Calculated properties

With DFT-r2SCAN, we obtain for CuMnZrS$_{4}$ (No. 74) a formation energy of -1.2 eV per atom.

Calculations on RbRaBi (No. 194) with r²SCAN+rVV10 yield an electrons per atom (filled shells, Rb 4p) of 6.0, a band centre from the valence band top (filled shells, Rb 4p) of -13.08 eV, an electrons per atom (filled shells, Bi 6s) of 1.9, a band centre from the valence band top (filled shells, Bi 6s) of -9.71 eV, an electrons per atom (filled shells, Bi 6p) of 4.9 and a band centre from the valence band top (filled shells, Bi 6p) of -1.27 eV.

With DFT-r2SCAN, we obtain for YIn (Cmcm) a site moments (Y) of 0.08 μB.

Calculations on TaVGe (No. 62) with DFT-r2SCAN yield an absorption of a small sphere in water (400 to 700 nm) of 12 μm²/μm³ and an absorption of a small sphere in water (700 to 1350 nm) of 4.6 μm²/μm³.